compound  space group  functional  unit cell volume [Å³]  number of atoms in the cell
tungsten  Im-3m, no. 229  PW91  32.48  2